Computed values

[r²SCAN] WO3 (Pm-3m): unit cell volume = 54.82 Å³, number of atoms in the cell = 4, volume per atom = 13.71 Å³
[r²SCAN] B2O6RbTa (Ima2, #46): unit cell volume = 563.6 Å³, number of atoms in the cell = 40
[CHGNet 0.3.0 (machine-learned potential)] InPd2SiSr (P4/nmm, #129): unit cell volume (10 atoms) = 210.0 Å³
[r²SCAN] LiSbSc (P4/nmm, #129): cell volume V = 125.8 Å³, number of formula units Z = 2, volume per atom = 20.96 Å³
[r²SCAN] F3GeRb (R3m, #160): unit cell volume (hexagonal axes, 15 atoms) = 353.6 Å³, volume per atom = 23.57 Å³
[PET-OMat-S (machine-learned potential)] AgNi5Rh3 (Fmm2, #42): cell volume (Z = 4) = 460.8 Å³
[GGA-PBEsol] Al2CaHfO6 (Imm2, #44): unit-cell volume (20 atoms) = 197.6 Å³
[HSE] Cu3Ge2Hg2NaS8 (C2, #5): cell volume V (Z = 2) = 678.0 Å³